ZrOTe in P4/nmm, no. 129 / r²SCAN / average volume per atom 20.7 Å^3/atom
C4H6N6O6 in P-1 / r2SCAN+rVV10 / n-type DOS effective mass 3.1 m₀ / effective density of states in the conduction band at room temperature 1.4e+20 cm^-3 / energy distance from the lowest conduction band to the next 0.05 eV / valence-band hole effective mass 2.3 m₀ / mh* (DOS) 2.3 m₀ / effective density of states for holes at room temperature 8.8e+19 cm^-3
Ag₃NiCo₂ in P3m1, no. 156 / PBEsol / lattice parameter a 2.686 Å / unit cell dimension c 13.17 Å / D_calc 10.10 g/cm3 / mean distance to the closest neighbouring atom 2.585 Å / minimum first-shell distance around Ni 2.382 Å / d_max from Ni to its first coordination shell 2.702 Å
UCeNa₂Se₄ in P2/m, no. 10 / r2SCAN+rVV10 shifted to the HSE06 gap / calculated absorption onset relative to the band gap 0.03 eV / threshold energy for direct absorption of 10 per micrometer 1.45 eV / direct contribution to the absorption coefficient at 589 nm 10 per μm / ideal solar cell efficiency η (thickness L = 0.5 μm, direct absorption) 32.1 %
ScYO₂Se in P2₁/m, no. 11, substitutional fluorine on the selenium site / r2SCAN with HSE06 band edges / number of unpaired spins in charge state +1 0.00 / number of unpaired spins in charge state 0 1 / number of unpaired spins in charge state -1 0.00
SnPdRh₂ in Fm-3m, no. 225 / r²SCAN / calculated electronic band gap 0.00 eV
Al3PAs2 in P3m1 / PBEsol / elastic modulus C13 41.00 GPa / elastic modulus C33 148.6 GPa / elastic modulus C44 36.35 GPa / νH 0.272 / empirically predicted hardness HV 6.237 GPa / isotropic aggregate VP 6.348 km s⁻¹
alpha-beryllium monoxide / PBEsol / lowest ω_opt(Γ) (< 0 if imaginary) 323.7 1/cm / average κL at room temperature 368.2 W/(m·K) / phonon thermal conductivity κph in the plane normal to c at room temperature 369.2 W/(m·K) / lattice thermal conductivity in the c direction at room temperature 366.2 W/(m·K) / isotopically pure lattice thermal conductivity κ_pure at room temperature, averaged over x, y and z 376.1 W/(m·K); vs experimental value: thermal conductivity 260 W/(m K) (beryllia, 298 K), thermal conductivity 370 W/(m K) (bromellite, in the basal plane), thermal conductivity 260 W/(m K) (ceramic, 293 K)
Ga₂RuCa in P4/mmm, no. 123 / PBEsol / compression modulus 95 GPa
YAgSe2 in P-421m, electrons / r2SCAN with spin–orbit coupling / (S²σ/τ)_max at room temperature 9.7 ×10¹⁰ W/(m K² s) / (S²σ/τ)_max at T = 600 K 34 ×10¹⁰ W/(m K² s) / (S²σ/τ)_max at T = 900 K 61 ×10¹⁰ W/(m K² s)
LiBSe₂ in I-42d, no. 122, -1.5% uniaxial strain along [001], other dimensions held / MACE-MPA-0 (machine-learned potential) / ΔE vs. the undeformed cell 0.953 meV per atom / uniaxial stress (tension positive) -1.108 GPa
Np₂LaLiO₈ in Cmmm, no. 65 / r2SCAN+U / electric field gradient (EFG) Vzz at lithium nuclei -0.054 ×10²¹ V/m² / EFG asymmetry (Li) 0.48 / Li NQCC (absolute value) 0.052 MHz / highest pure quadrupole resonance frequency of lithium 0.027 MHz / electric field gradient (EFG) Vzz at lanthanum nuclei 9.63 ×10²¹ V/m² / EFG asymmetry (La) 0.37
AlSc₃O₆ in R-3, no. 148, (11-20) facet, outermost layer half a layer of Sc, subsurface O / r²SCAN / surface energy σ 2.11 J m-2
ZnAuCaSr in Amm2, no. 38 / PBEsol / density of states within about 0.2 eV of the Fermi energy 0.652 states/eV per atom / mean magnitude of the group velocity on the Fermi surface 4.129 10⁵ m/s / VRH shear modulus G 16.02 GPa / aggregate Young's modulus Y (VRH) 42.09 GPa / directionally averaged bare plasma frequency 3.899 eV / ρ0λ averaged over transport directions 18.71 10⁻¹⁶ Ω m²
VRbI₃ in P6₃/mmc, no. 194 / MACE-MPA-0 (machine-learned potential) (remark: not the ground state) / elastic modulus C11 22.07 GPa / elastic modulus C12 10.64 GPa / elastic modulus C13 5.29 GPa / elastic modulus C33 28.40 GPa / elastic modulus C44 -0.84 GPa
Mo₅WV₆ in Immm, no. 71 / r²SCAN / single-crystal elastic constant C44 43.4 GPa / single-crystal elastic constant C55 117 GPa / single-crystal elastic constant C66 42.8 GPa